Calculated properties

Task: estimate the HSE result for BaSr3Cu2Si4O14 (Cm).
Answer: bulk modulus 93 GPa

Task: estimate the r²SCAN+U result for CuMn2O4 (copper manganite) (Imma).
Answer: bulk modulus 163 GPa
As measured, CuMn2O4 (Fd-3m) has a bulk modulus of 198 GPa.

Task: estimate the r²SCAN result for NaYbP2S6 (P-1).
Answer: nearest neighbours (P–S) 2.01 Å, nearest neighbours (Yb–S) 2.77 Å and nearest neighbours (Na–S) 2.87 Å

Task: estimate the r²SCAN result for Rb2BiSbO4 (C2).
Answer: volume 21.2 Å³/atom

Q: What does GGA-PBEsol give for the titanium vanadium carbide Ti2V2C3 (R3m)?
A: The density of states within about 0.2 eV of the Fermi level is 0.492 states/eV per atom.

Task: estimate the r²SCAN result for the yttrium scandium magnesium oxide Y2ScMgO (P4/mmm).
Answer: reflectance (450 nm) 50 %, reflectance (550 nm) 53 %, reflectance (633 nm) 51 % and reflectance (650 nm) 50 %

Q: What does PET-OMat-S (machine-learned potential) give for Al6PSb5 (Pmmm) (at 1.5 GPa)?
A: The volume is 20.8 Å³/atom.

Task: estimate the r²SCAN result for intermetallic PdCuAu6 (P4/mmm).
Answer: resistivity times mean free path along worst axis 10.3 ×10⁻¹⁶ Ω m²

Task: estimate the r²SCAN+rVV10 result for La0.61Si0.2Hf0.14Ta0.05O1.72 glass (remark: a learned potential made the glass).
Answer: density 6.20 g/cm³

Task: estimate the r²SCAN result for HfOS (hafnium oxysulfide) (P4/nmm).
Answer: volume 13.5 Å³/atom

Q: What does r²SCAN give for Y2AgIn2 (P4/mbm)?
A: The energy of formation is -0.48 eV/atom.

Task: estimate the r²SCAN result for intermetallic YSc2MgZn4 (R-3m).
Answer: resistivity times mean free path along worst axis 17.2 ×10⁻¹⁶ Ω m²

Task: estimate the r²SCAN result for Mn2IrAu (P4/mmm).
Answer: net moment 0.00 μB/atom

Task: estimate the r²SCAN result for the potassium beryllium manganese sulfide KBeMnS3 (Cmcm).
Answer: mean Bader basin volume (K) 20.9 Å³, mean Bader basin volume (Be) 2.0 Å³, mean Bader basin volume (Mn) 10.1 Å³ and mean Bader basin volume (S) 29.7 Å³

Q: What does r²SCAN give for the sodium bismuth indium telluride Na2BiInTe4 (P2/m)?
A: The mean electron mass is 0.30 m_e.

Task: estimate the r²SCAN+rVV10 result for ScOI (scandium oxyiodide) (Pmmn).
Answer: density 4.53 g/cm³ and cohesive energy 5.65 eV/atom